formula; space group; functional; remark; result
ordered Hf0.25Ti0.75N; Pm-3m, #221; r2SCAN; -; "volume of the conventional unit cell (8 atoms) 80.88 Å³; volume per atom 10.11 Å³"
Ag2AuZn3; R-3m, #166; LDA; -; "volume of the conventional unit cell (hexagonal axes) 269.8 Å³; number of formula units Z 3"
BaBO3; P1, #1; MACE-MPA-0 (machine-learned potential); -; volume of the conventional unit cell (Z = 2) 165.7 Å³
Ba2Ru2ZnSb4; P-4m2, #115; r2SCAN; -; "volume of the conventional unit cell (9 atoms) 241.1 Å³; volume per atom 26.79 Å³"
Ba6Re2ON6; R-3, #148; r2SCAN; -; "volume of the conventional unit cell (hexagonal axes) 997.2 Å³; number of formula units Z 3"
BaAgSn; P213, #198; SevenNet-0 (machine-learned potential); -; volume of the conventional unit cell (12 atoms) 410.5 Å³
C9H8BrNS; P-1; r²SCAN+D3(BJ); doubtful: the cell's symmetry or starting geometry may have kept it from a lower structure; "volume of the conventional unit cell 459.3 Å³; number of formula units Z 2; volume per atom 11.48 Å³"
Fe3Ga2; R-3m, #166; PBEsol; -; volume of the conventional unit cell (hexagonal axes, 30 atoms) 389.5 Å³